DFT results

Task: estimate the r2SCAN result for a random solid solution of La3Ir0.625Nb0.375O7 in #63.
Answer: mean sizes of spin moments in atomic spheres (Ir) 0.79 μB and mean sizes of spin moments in atomic spheres (O) 0.05 μB

Q: What does r²SCAN+U give for LiCoGaF6 in #102?
A: The net moment is 0.00 μB per atom.

Q: What does r²SCAN with HSE06 band edges give for a vacant Li site (Va_Li) in Li2CdSnS4 in #31 (remark: further charges may be stable)?
A: The zero phonon line (electron capture at charge 0) is 2.04 eV, the relaxation energy (electron capture at charge 0) is 0.61 eV, the mean phonon energy (electron capture at charge 0) is 28 meV, the lower bound on the Huang Rhys factor (electron capture at charge 0) is 21.5, the classical barrier to nonradiative capture (electron capture at charge 0) is 0.85 eV and the emission peak if radiative (electron capture at charge 0) is 1.43 eV.

Task: estimate the OFR2 result for YScAg in #107.
Answer: energy of formation -0.14 eV per atom

Q: What does r²SCAN+rVV10 give for (NH4)2Cu2P6O18·8H2O in #2?
A: The elastic constant (C45) is 1.8 GPa, the elastic constant (C46) is -0.4 GPa and the elastic constant (C56) is -0.5 GPa.

Q: What does r2SCAN give for ErAgW2O8 in #12 (at T = 600 K)?
A: The lattice thermal conductivity (a) is 1.1 W/(m K), the lattice thermal conductivity (b) is 1.1 W/(m K) and the lattice thermal conductivity (c) is 1.1 W/(m K).

Q: What does r2SCAN give for ordered ZnSiSb0.5As1.5 in #5?
A: The elastic constant (C46) is 0.6 GPa.

Task: estimate the PBEsol result for a neutral vacant S site (Va_S) (site 1 of 3) in ordered WS1.5Se0.5 in #44 (24-atom supercell, elemental reference states) (remark: doubtful: it includes the strain energy of another functional's geometry).
Answer: defect formation energy 3.69 eV

Task: estimate the r2SCAN result for HgPdF5 in C2/c.
Answer: energy above hull 32 meV/atom, cohesive energy 2.79 eV/atom, density 6.54 g/cm³ and formation energy with spin-orbit coupling -1.501 eV/atom

Q: What does r2SCAN give for Ag3Ga8 in #221?
A: The permittivity at 633 nm (ε1) is -30 and the permittivity at 633 nm (ε2) is 20.

Task: estimate the r²SCAN+rVV10 result for C20H26Cl4F2N8P4 in #2.
Answer: nearest neighbours (C–H) 1.08 Å, nearest neighbours (C–F) 1.36 Å, nearest neighbours (C–C) 1.38 Å, nearest neighbours (C–N) 1.45 Å, nearest neighbours (P–N) 1.55 Å and nearest neighbours (P–Cl) 2.04 Å

Q: What does r²SCAN with HSE06 band edges give for PdH on 6H-SiC(000-1) (remark: this method failed its lab check)?
A: The electron barrier is 1.29 eV and the hole barrier is 1.62 eV.

Task: estimate the r2SCAN result for La2CuSiN4 in P-1.
Answer: volume 15.2 Å³ per atom

Q: What does LDA give for ScI3 (scandium(III) iodide) in #148 ((0001)-plane biaxial strain: -3%)?
A: The computed smallest direct gap is 1.827 eV.

Q: What does PBEsol give for Ca3Ag2Ga in #123?
A: The volume is 23.9 Å³ per atom.

Task: estimate the r²SCAN+U+rVV10 result for KCaMnBr6 in #163.
Answer: field gradient Vzz (K) -0.20 ×10²¹ V/m², field gradient's asymmetry (K) 0.00, quadrupole coupling size (K) 0.296 MHz, highest NQR line (K) 0.148 MHz, field gradient Vzz (Ca) 0.68 ×10²¹ V/m² and field gradient's asymmetry (Ca) 0.00

Task: estimate the vdW-DF2 result for La2Fe4AsPN2 in Amm2 (spins ferromagnetic).
Answer: density of states within about 0.4 eV of the Fermi level 0.995 states/eV per atom and largest spin moment on one atom 0.000 μB

Task: estimate the r²SCAN with HSE06 band edges result for antisite Te on the O sublattice (Te_O) in La2O2Te (lanthanum oxytelluride) in #139 (defect formation energy minimized over growth conditions).
Answer: formation energy with Fermi level in mid gap 4.73 eV

Q: What does r2SCAN give for SrCo2GaN in #63?
A: The bulk modulus is 97 GPa.

Task: estimate the r2SCAN result for Ti4Zn2In5 in #10.
Answer: colour CIELAB (L*) 75, colour CIELAB (a*) 1, colour CIELAB (b*) 5 and colour CIELAB (C*) 5

Task: estimate the r2SCAN result for CuAg5Zn2 in #38.
Answer: field gradient Vzz (Cu) 0.93 ×10²¹ V/m², field gradient's asymmetry (Cu) 0.71, quadrupole coupling size (Cu) 4.94 MHz and highest NQR line (Cu) 2.67 MHz

Task: estimate the r²SCAN with HSE06 band edges result for antisite Ge on the Mg sublattice (Ge_Mg) in double perovskite La2MgGeO6 (defect formation energy minimized over growth conditions).
Answer: formation energy with Fermi level at valence band top (charge +2) -5.43 eV, formation energy with Fermi level at valence band top (charge +1) -0.70 eV, formation energy with Fermi level at valence band top (charge 0) 3.22 eV, formation energy with Fermi level at valence band top (charge -1) 8.88 eV and formation energy with Fermi level at valence band top (charge -2) 14.31 eV

Task: estimate the r²SCAN + SOC result for C16H16N4O3 in #2.
Answer: valence spin splitting 0.00 meV, valence spin splitting coefficient α 0.00 eV Å, conduction spin splitting 0.00 meV and conduction spin splitting coefficient α 0.00 eV Å

Task: estimate the r2SCAN result for Sr2AgIn3Al4 in #115.
Answer: unscreened plasma energy of free electrons 4.20 eV, least unscreened plasma energy over polarisations 1.76 eV, lowest plasmon 11.87 eV, sunlight absorbed by an opaque piece 41 %, daylight through a 10 nm film 17 % and width of hyperbolic range 0.32 eV

Task: estimate the r2SCAN result for Hf3MnFe8 in R3m (remark: metallic, and in good metals electrons carry most of the heat).
Answer: bulk over shear modulus 1.65, longitudinal sound speed 5.22 km/s, transverse sound speed 3.02 km/s, mean sound speed 3.35 km/s, Debye temperature 414 K and minimum lattice thermal conductivity 1.1 W/(m K)

Q: What does r2SCAN give for Ta2N3 in #63?
A: The density is 12.83 g/cm³, the cohesive energy is 7.25 eV/atom and the states at Fermi level is 0.17 per eV per atom.

Q: What does LDA give for Ga7P4N3 in R3m (remark: doubtful: it includes the strain energy of another functional's geometry)?
A: The energy of formation is -0.31 eV per atom.

Task: estimate the HSE06 result for a vacant Cu site (Va_Cu) in CuInHfS4 in #74.
Answer: transition level above valence band (0/-1) 0.02 eV and transition level below conduction band (0/-1) 1.28 eV

Q: What does r2SCAN give for Te2SO4F6 in #19?
A: The bulk over shear modulus is 2.01, the longitudinal sound speed is 2.43 km/s, the transverse sound speed is 1.33 km/s, the mean sound speed is 1.48 km/s, the Debye temperature is 178 K and the minimum lattice thermal conductivity is 0.46 W/(m K).

Task: estimate the r2SCAN result for Ba2Zn3Sb2O2 in #139.
Answer: mean Bader charge (Ba) 1.44 e, mean Bader charge (Zn) 0.61 e, mean Bader charge (Sb) -0.98 e and mean Bader charge (O) -1.37 e

Q: What does r2SCAN give for Mn2WAl in #123?
A: The reflectance (450 nm) is 55 %, the reflectance (550 nm) is 57 %, the reflectance (633 nm) is 62 % and the reflectance (650 nm) is 63 %.

Task: estimate the r²SCAN+rVV10 shifted to the HSE06 gap result for C6H16N6NiS2 in #2.
Answer: refractive index at long wavelengths 1.77, electronic permittivity 3.14, refractive index at 589 nm 1.80, birefringence at long wavelengths 0.286, birefringence at 589 nm 0.316 and Abbe number 32